Simulation summary

compound	symmetry	functional	remark	result
orthorhombic La3 O6 Tl1	Cmc2_1, orthorhombic	r2SCAN	-	unit cell volume (Z = 4) 666.4 Å³
RbK3S2	Pn-3m	r²SCAN+rVV10	-	unit-cell volume 414.7 Å³; number of formula units Z 2; volume per atom 34.56 Å³
orthorhombic In4 Mg5 Pd2	Pbam, orthorhombic	r2SCAN	-	volume of the conventional unit cell (Z = 2) 444.2 Å³; volume per atom 20.19 Å³
RbMnTe2	I-4m2	PBEsol	-	unit cell volume (8 atoms) 266.0 Å³
monoclinic S5 Sb4	P2_1, monoclinic	rVV10	-	volume of the unit cell (18 atoms) 524.7 Å³
GaPb3	Fm-3m	PBE	-	conventional cell volume 469.5 Å³; number of atoms in the cell 16
triclinic C1 Cl18 Na1 W6	P1, triclinic	r²SCAN+U+rVV10	-	cell volume 1254 Å³; number of atoms in the cell 52
tetragonal At1 Ba2 Br3	P-4m2, tetragonal	r²SCAN+rVV10	-	unit cell volume (6 atoms) 245.3 Å³
cubic Pd2 Sc1 Zn1	Fm-3m, cubic	r2SCAN	-	conventional cell volume 252.0 Å³; number of atoms in the cell 16
hexagonal B1 Ba1 F1 O3 Zn1	P-6, hexagonal	r2SCAN	-	unit cell volume (Z = 1) 95.27 Å³
tetragonal Ni4 Rh5 Zn1	P4/mmm, tetragonal	r2SCAN	-	unit cell volume (10 atoms) 124.9 Å³
triclinic Ag2 Bi1 Ge1 O5	P-1, triclinic	r²SCAN+rVV10	-	volume of the unit cell 480.6 Å³; number of atoms in the cell 36; volume per atom 13.35 Å³
tetragonal Al3 La1 Pt1	I4mm, tetragonal	PBE	-	unit-cell volume (10 atoms) 206.1 Å³; volume per atom 20.61 Å³
Sc2Mg2Pt3	R-3m	r2SCAN	-	volume of the unit cell (hexagonal axes, Z = 3) 388.7 Å³
trigonal Al2 Ca1 Sb1 Se4	P-3m1, trigonal	r²SCAN+rVV10	-	cell volume 432.0 Å³; number of formula units Z 2
cubic Co3 Mn1	Pm-3m, cubic	r2SCAN	-	unit cell volume 46.84 Å³; number of formula units Z 1
tetragonal Al2 In1 La9	P4/mmm, tetragonal	r2SCAN	-	volume of the unit cell 379.4 Å³; number of atoms in the cell 12; volume per atom 31.62 Å³
orthorhombic Al9 Ti1 W2	Fmmm, orthorhombic	r2SCAN	-	unit-cell volume (Z = 4) 721.0 Å³; volume per atom 15.02 Å³
hexagonal Pt1 Ru1	P-6m2, hexagonal	PET-OMat-S (machine-learned potential)	-	unit cell volume 29.40 Å³; number of formula units Z 1
tetragonal Co1 Fe3 Ir4	I4/mmm, tetragonal	MACE-MPA-0 (machine-learned potential)	-	unit-cell volume 211.3 Å³; number of formula units Z 2
GaSbP2	P-4m2	PBEsol	-	cell volume (4 atoms) 96.95 Å³
Al4PSb3	Amm2	r2SCAN	-	cell volume 432.4 Å³; number of formula units Z 2
α-P4S3	-	RPBE	it relaxed far from the starting structure	cell volume V 2667 Å³; number of formula units Z 8
tetragonal Ag2 Li1 S4 Sb1	I-4, tetragonal	r²SCAN+rVV10	-	cell volume V 365.4 Å³; number of formula units Z 2